First-principles data

According to r²SCAN+rVV10, Sr2Pd3PtBi4 (P-4m2) has an E above hull of 22 meV atom⁻¹, a cohesive energy per atom of 3.97 eV atom⁻¹, a density of states at the Fermi energy of 0.45 per eV per atom, a γ_band of 10.6 mJ/(mol K²), a D_calc of 10.05 g/cc and an energy of formation including the spin-orbit interaction of -0.561 eV atom⁻¹.
At the r2SCAN level, ScFe3C (Pm-3m) shows an E above hull of 243 meV atom⁻¹, a cohesive energy per atom of 5.13 eV atom⁻¹, a density of states at the Fermi energy of 0.68 per eV per atom, a γ_band of 8.00 mJ/(mol K²) and a D_calc of 6.21 g/cc.
At the r²SCAN+rVV10 level, Pr7BBr12 (R-3) shows an E above hull of 12 meV atom⁻¹, a density of states at the Fermi energy of 0.22 per eV per atom, a γ_band of 10.4 mJ/(mol K²), a D_calc of 5.02 g/cc and a M_tot (excl. 4f) of 2.07 μB per formula unit.
At the r2SCAN level, Sr2Ir3 (Cmce) shows an E above hull of 41 meV atom⁻¹, a cohesive energy per atom of 5.32 eV atom⁻¹, a density of states at the Fermi energy of 0.55 per eV per atom, a γ_band of 6.45 mJ/(mol K²), a D_calc of 10.97 g/cc and an energy of formation including the spin-orbit interaction of -0.332 eV atom⁻¹.
At the r2SCAN level, MnRh4Zn2Sn (P4/mmm) shows an E above hull of 9 meV atom⁻¹, a cohesive energy per atom of 4.42 eV atom⁻¹, a density of states at the Fermi energy of 0.44 per eV per atom, a γ_band of 8.40 mJ/(mol K²), a D_calc of 10.42 g/cc and an energy of formation including the spin-orbit interaction of -0.515 eV atom⁻¹.
According to r2SCAN, LaYGa2 (P4/mmm) has an E above hull of 80 meV atom⁻¹, a cohesive energy per atom of 4.08 eV atom⁻¹, a density of states at the Fermi energy of 0.48 per eV per atom, a γ_band of 4.48 mJ/(mol K²) and a D_calc of 6.18 g/cc.
At the r2SCAN level, PrPdSi (P2_1/c) shows an E above hull of 0.0 meV atom⁻¹, a density of states at the Fermi energy of 0.39 per eV per atom, a γ_band of 2.76 mJ/(mol K²) and a D_calc of 7.23 g/cc.
At the r2SCAN level, Ti6InC (R-3) shows an E above hull of 80 meV atom⁻¹, a cohesive energy per atom of 5.09 eV atom⁻¹, a density of states at the Fermi energy of 0.70 per eV per atom, a γ_band of 13.12 mJ/(mol K²) and a D_calc of 5.26 g/cc.
At the r2SCAN level, Sc8IrIn3 (P6_3mc) shows an E above hull of 0.0 meV atom⁻¹, a cohesive energy per atom of 4.47 eV atom⁻¹, a density of states at the Fermi energy of 0.21 per eV per atom, a γ_band of 5.9 mJ/(mol K²), a D_calc of 5.52 g/cc and an energy of formation including the spin-orbit interaction of -0.595 eV atom⁻¹.
According to r2SCAN, Ti3MnGa2C2 (P3m1) has an E above hull of 101 meV atom⁻¹, a cohesive energy per atom of 5.43 eV atom⁻¹, a density of states at the Fermi energy of 0.56 per eV per atom, a γ_band of 10.64 mJ/(mol K²) and a D_calc of 5.77 g/cc.
According to r2SCAN, La4Pd3Ga (Pmm2) has an E above hull of 26 meV atom⁻¹, a cohesive energy per atom of 4.64 eV atom⁻¹, a density of states at the Fermi energy of 0.73 per eV per atom, a γ_band of 13.68 mJ/(mol K²) and a D_calc of 7.46 g/cc.
At the r2SCAN level, Zr32C31 (Pm-3m) shows an E above hull of 0.0 meV atom⁻¹, a cohesive energy per atom of 7.64 eV atom⁻¹, a density of states at the Fermi energy of 0.14 per eV per atom, a γ_band of 20.8 mJ/(mol K²) and a D_calc of 6.53 g/cc.
According to r2SCAN, Cu2PtAl (F-43m) has an E above hull of 68 meV atom⁻¹, a cohesive energy per atom of 4.75 eV atom⁻¹, a density of states at the Fermi energy of 0.30 per eV per atom, a γ_band of 2.88 mJ/(mol K²), a D_calc of 11.09 g/cc and an energy of formation including the spin-orbit interaction of -0.474 eV atom⁻¹.
At the r2SCAN level, RhSe (R3m) shows an E above hull of 58 meV atom⁻¹, a cohesive energy per atom of 4.36 eV atom⁻¹, a density of states at the Fermi energy of 0.47 per eV per atom, a γ_band of 2.20 mJ/(mol K²) and a D_calc of 8.43 g/cc.
According to r2SCAN, Sc2CoZn (Fm-3m) has an E above hull of 48 meV atom⁻¹, a cohesive energy per atom of 3.89 eV atom⁻¹, a density of states at the Fermi energy of 0.53 per eV per atom, a γ_band of 4.96 mJ/(mol K²) and a D_calc of 5.19 g/cc.
According to r2SCAN, TiAu6Al2 (Fmmm) has an E above hull of 8 meV atom⁻¹, a cohesive energy per atom of 3.99 eV atom⁻¹, a density of states at the Fermi energy of 0.24 per eV per atom, a γ_band of 5.04 mJ/(mol K²), a D_calc of 14.33 g/cc and an energy of formation including the spin-orbit interaction of -0.412 eV atom⁻¹.
According to r²SCAN+U, HgV4O10 (C2/m) has an E above hull of 3 meV atom⁻¹, a density of states at the Fermi energy of 0.08 per eV per atom, a γ_band of 2.7 mJ/(mol K²), a D_calc of 4.79 g/cc and an energy of formation including the spin-orbit interaction of -2.150 eV atom⁻¹.
According to r2SCAN, HfCoP (Pnma) has an E above hull of 0.0 meV atom⁻¹, a cohesive energy per atom of 5.92 eV atom⁻¹, a density of states at the Fermi energy of 0.10 per eV per atom, a γ_band of 0.75 mJ/(mol K²), a D_calc of 11.1 g/cc and an energy of formation including the spin-orbit interaction of -1.098 eV atom⁻¹.
At the r2SCAN level, YMg2Zn (Cmcm) shows an E above hull of 31 meV atom⁻¹, a cohesive energy per atom of 2.47 eV atom⁻¹, a density of states at the Fermi energy of 0.43 per eV per atom, a γ_band of 4.00 mJ/(mol K²) and a D_calc of 3.71 g/cc.
At the r2SCAN level, Cu7O4(TeO4)2(SO4)2 (P-1) shows an E above hull of 153 meV atom⁻¹, a cohesive energy per atom of 3.88 eV atom⁻¹, a density of states at the Fermi energy of 0.19 per eV per atom, a γ_band of 14.0 mJ/(mol K²), a D_calc of 4.64 g/cc and an energy of formation including the spin-orbit interaction of -0.830 eV atom⁻¹.
At the r2SCAN level, Ba2W2N5 (C2/m) shows an E above hull of 0.0 meV atom⁻¹, a cohesive energy per atom of 5.80 eV atom⁻¹, a density of states at the Fermi energy of 0.12 per eV per atom, a γ_band of 2.52 mJ/(mol K²), a D_calc of 7.80 g/cc and an energy of formation including the spin-orbit interaction of -0.909 eV atom⁻¹.
At the r2SCAN level, Cu3CrSe4 (I-42m) shows an E above hull of 102 meV atom⁻¹, a cohesive energy per atom of 3.48 eV atom⁻¹, a density of states at the Fermi energy of 0.47 per eV per atom, a γ_band of 8.80 mJ/(mol K²) and a D_calc of 5.59 g/cc.
At the r²SCAN+rVV10 level, Mg3InSe4 (P-43m) shows an E above hull of 148 meV atom⁻¹, a cohesive energy per atom of 3.48 eV atom⁻¹, a density of states at the Fermi energy of 0.29 per eV per atom, a γ_band of 5.52 mJ/(mol K²) and a D_calc of 3.75 g/cc.
According to r²SCAN+rVV10, DyPaPo4 (Imm2) has an E above hull of 0.0 meV atom⁻¹, a density of states at the Fermi energy of 0.21 per eV per atom, a γ_band of 3.00 mJ/(mol K²), a D_calc of 10.38 g/cc, a M_tot (excl. 4f) of 0.00 μB per formula unit and an energy of formation including the spin-orbit interaction of -0.823 eV atom⁻¹.
At the r2SCAN level, YSc2Ga (Cmcm) shows an E above hull of 59 meV atom⁻¹, a cohesive energy per atom of 4.13 eV atom⁻¹, a density of states at the Fermi energy of 0.75 per eV per atom, a γ_band of 7.04 mJ/(mol K²) and a D_calc of 4.25 g/cc.
According to r2SCAN, TaNb2In (P4/mmm) has an E above hull of 38 meV atom⁻¹, a cohesive energy per atom of 5.84 eV atom⁻¹, a density of states at the Fermi energy of 0.51 per eV per atom, a γ_band of 4.76 mJ/(mol K²), a D_calc of 10.74 g/cc and an energy of formation including the spin-orbit interaction of -0.038 eV atom⁻¹.
At the r2SCAN level, Zr12IrIn3 (P4/mmm) shows an E above hull of 75 meV atom⁻¹, a cohesive energy per atom of 5.45 eV atom⁻¹, a density of states at the Fermi energy of 0.96 per eV per atom, a γ_band of 36.0 mJ/(mol K²), a D_calc of 7.79 g/cc and an energy of formation including the spin-orbit interaction of -0.296 eV atom⁻¹.
At the r2SCAN level, MnRuAs (Pnma) shows an E above hull of 23 meV atom⁻¹, a cohesive energy per atom of 4.50 eV atom⁻¹, a density of states at the Fermi energy of 0.12 per eV per atom, a γ_band of 0.84 mJ/(mol K²) and a D_calc of 8.52 g/cc.
According to r²SCAN+U, Cu3MgFe4O12 (Im-3) has an E above hull of 140 meV atom⁻¹, a density of states at the Fermi energy of 0.09 per eV per atom, a γ_band of 4.2 mJ/(mol K²) and a D_calc of 5.36 g/cc.
According to r²SCAN+rVV10, AuNb2S6 (C2/m) has an E above hull of 38 meV atom⁻¹, a cohesive energy per atom of 4.81 eV atom⁻¹, a density of states at the Fermi energy of 0.22 per eV per atom, a γ_band of 4.77 mJ/(mol K²), a D_calc of 5.35 g/cc and an energy of formation including the spin-orbit interaction of -0.839 eV atom⁻¹.
At the r2SCAN level, V3CrAl2 (Cmmm) shows an E above hull of 84 meV atom⁻¹, a cohesive energy per atom of 4.29 eV atom⁻¹, a density of states at the Fermi energy of 0.55 per eV per atom, a γ_band of 7.86 mJ/(mol K²) and a D_calc of 5.02 g/cc.
According to r2SCAN, MnNiAs2 (Pmn2_1) has an E above hull of 57 meV atom⁻¹, a cohesive energy per atom of 3.73 eV atom⁻¹, a density of states at the Fermi energy of 0.44 per eV per atom, a γ_band of 4.12 mJ/(mol K²) and a D_calc of 7.07 g/cc.